Simulation summary

According to r2SCAN+U, FrUBr6 in R-3m has an average electron effective mass of 5.00 mₑ.
At the r2SCAN+rVV10 with HSE06 band edges level, oxygen substituting for arsenic in hexagonal Rb2Zn2AsP in P-6m2 (remark: further charges may be stable) shows a ZPL position for hole capture by a center of charge -1 of 0.93 eV, a reorganisation energy λ for hole capture by a centre of charge -1 of 0.44 eV, a mean energy of the phonons coupled to hole capture by a centre of charge -1 of 22 meV, a lower bound on the HR factor for hole capture at charge -1 of 20.3, a classical activation energy for non-radiative capture of a hole by the defect with charge -1 of 0.13 eV and a vertical emission energy for radiative hole capture by the -1 state of 0.48 eV.
According to PBEsol, trigonal Ta2ZrWC2 in P3m1 has a B0 of 247 GPa.
According to r2SCAN+rVV10, I4/m Hf5Te4(110) on P-3m1 La2O2S(0001) has a minimum atom–atom distance between film and substrate of 2.02 Å and a dipole-induced potential shift at the interface of 1.42 eV.
According to r2SCAN, orthorhombic WMo5Rh6 in Cmmm has an average atomic basin volume of tungsten from Bader analysis of 14.1 Å^3, an average atomic basin volume of molybdenum from Bader analysis of 13.4 Å^3 and an average atomic basin volume of rhodium from Bader analysis of 15.5 Å^3.
According to r2SCAN, tetragonal Ce5Si3 in I4/mcm has a dNN(Si–Si) of 2.48 Å, a dNN(Ce–Ce) of 2.94 Å and a nearest-neighbour Ce–Si distance of 3.03 Å.
According to vdW-DF-cx, tetragonal Sr2FeTaO6 in P4/mmm ((001) plane strained biaxially by +3%) (remark: doubtful) has a strain energy Es of 24.34 meV per atom and a mean biaxial stress (tension positive) of 9.911 GPa.
At the GFN1-xTB (tight binding) level, orthorhombic InGaAlP3 in Imm2 (remark: without LO-TO splitting) shows a highest optical phonon frequency at Γ of 380 1/cm.
According to HSE06 + SOC, electrons as charge carriers in orthorhombic Li2ZnGeO4 in Pmn21 has a (S²σ/τ)_max at T = 300 K of 2.6 ×10¹⁰ W/(m K² s), a (S²σ/τ)_max at T = 600 K of 7.3 ×10¹⁰ W/(m K² s) and a (S²σ/τ)_max at T = 900 K of 13 ×10¹⁰ W/(m K² s).
According to r2SCAN+rVV10, monoclinic Y4GaTe2Se in P2/m (remark: metallic, and in good metals electrons carry most of the heat) has a Pugh ratio (K/G) of 1.65, a longitudinal wave speed cL of 4.53 km s⁻¹, a shear sound velocity of 2.62 km s⁻¹, a mean sound velocity vm of 2.91 km s⁻¹, a T_Debye of 289 K and a theoretical minimum κL of 0.60 W m-1 K-1.
According to RPA@r2SCAN, rutile TaO2 in P42/mnm has a ΔHf of -2.71 eV atom⁻¹.
At the r2SCAN level, orthorhombic LaRu2AlC in Cmcm shows a shear modulus G of 55.2 GPa, an E of 147 GPa, a lateral contraction ratio ν of 0.33, a ρ of 7.52 g cm⁻³, a bulk modulus (K) of 145 GPa and an AU of 0.43.
According to r2SCAN+rVV10, ScSbSe3 in P21/m has a Sc-projected ⟨ωph⟩ of 194 1/cm, a Sb-projected ⟨ωph⟩ of 112 1/cm and a Se-projected ⟨ωph⟩ of 132 1/cm.
According to r2SCAN, Pt2Ga in P63/mmc has a bulk resistivity times mean free path along the axis where the product is largest of 30.6 ×10⁻¹⁶ Ω m².
According to r2SCAN+rVV10, tetragonal ThCl4 in I41/amd has an energy separation between the two highest valence bands of 0.31 eV.
At the r2SCAN + SOC level, Y2NiRh3 in P63/mmc shows a net spin magnetization of 0.10 T.
At the r2SCAN level, monoclinic Gd2Si2O7 in P21/c shows a calculated electronic band gap of 5.03 eV.
According to PET-OMAD-S (machine-learned potential), rhombohedral SnGe4S3Te2 in R3m has an atomic volume of 22.9 Å3/atom.
According to r2SCAN, rhombohedral Y8GeSe4S3 in R-3m has a ratio of absorption cross-section to particle volume for a small sphere suspended in water at wavelengths of 400 to 700 nm of 31 μm²/μm³ and a ratio of absorption cross-section to particle volume for a small sphere suspended in water at wavelengths of 700 to 1350 nm of 13 μm²/μm³.
At the PBEsol on HSE06 bands level, mobile holes (h⁺) in β-Si3N4 in P63/m (remark: The power factor isn't converged with the carriers' mesh of wavevectors) shows a conductivity effective mass along a at 300 K of 0.87 mₑ and a c-axis conductivity mass at 300 K of 1.7 mₑ.
At the r2SCAN+rVV10 level, hexagonal SnMgSe2 in P63mc (under uniaxial strain of -0.8% in the [1-100] direction) shows a softest optical mode frequency at q = 0 (negative if unstable) of 22.12 1/cm.
According to PBEsol, BaCu2GeS4 in P3121 (+1.6% biaxial strain in the (0001) plane, other dimensions held) has a strain energy Es of 4.765 meV per atom and a mean biaxial stress (tension positive) of 2.190 GPa.
At the r2SCAN+rVV10 level, melt-quenched amorphous 57Nb2O5·43La2O3 (remark: a learned potential made the glass; this method failed its lab check; its conductivities tend to be low) shows a κAF(100 K) of 0.374 W m-1 K-1, a κAF(150 K) of 0.494 W m-1 K-1, a κAF(200 K) of 0.578 W m-1 K-1, a κAF(250 K) of 0.638 W m-1 K-1, a κAF(400 K) of 0.737 W m-1 K-1 and a κAF(500 K) of 0.768 W m-1 K-1.
According to r2SCAN+rVV10, rhombohedral RbAuI2 in R-3m has an E above hull of 169 meV per atom, a cohesive energy Ec of 2.62 eV atom⁻¹, a ρ of 3.82 g cm⁻³ and an E_form (SOC) of -0.700 eV atom⁻¹.